According to r2SCAN, orthorhombic CaNiSi₂ in Cmcm, no. 63 has an ε″ (interband, 3 eV) of 11 and an ε″ (interband, 5 eV) of 7.7.